Simulation summary

According to DFT-r2SCAN, Ta₃EuN₅ (Cmcm) has a calculated density of 11.86 g cm⁻³, a cohesive energy of 6.91 eV/atom and a DOS at E_F of 0.33 per eV per atom. At the r²SCAN+rVV10 level, ThBi (Fm-3m) shows an atomic volume of 33.7 Å³ per atom.